Calculated properties

Li₃TlF₆ in P31c was studied in r2SCAN+rVV10, where its magnetic moment equals 0.00 μB/formula unit.
Within HSE06 hybrid DFT, Pt₄Ni₅ in C2/m is found to have a total spin moment of 6.42 μB/formula unit.
Within r2SCAN+rVV10, KTlWO₄ in P2₁2₁2₁ is found to have a magnetic moment per formula unit of 0.00 μB.
NaB₂F₇ in Cmcm was studied in GGA-PBE, where its total magnetic moment equals 0.00 μB per formula unit.
Within MS2, CdI2-type TiCl2 in P-3m1 (remark: in its own antiferromagnetic order) is found to have a net magnetic moment of 0.00 μB per formula unit.
Hg₂GeTe₃ in Cmc2₁ was studied in vdW-DF-cx, where its net moment equals 0.00 μB/formula unit.
Sr17LaCoTi6Ge2O36 in I4mm was studied in r2SCAN meta-GGA, where its net moment per formula unit equals 0.00 μB.
La₁₂YSn₃ in P4/mmm was studied in r2SCAN meta-GGA, where its net magnetisation equals 0.00 μB per formula unit.
Within r2SCAN+U, Ni₃MoO₆ in C2/m is found to have a magnetic moment of 2.0 μB/formula unit.
Within revTPSS, Cu₂TiPd in P4/mmm (remark: another spin order may be lower) is found to have a net magnetisation of 1.33 μB per formula unit.
Within GGA-PBE, Li₇SnGe in Cmmm is found to have a total magnetic moment of 0.00 μB/formula unit.
Within rev-vdW-DF2, Bi₂TeS₂ in P3m1 is found to have a total magnetic moment of 0.00 μB per formula unit.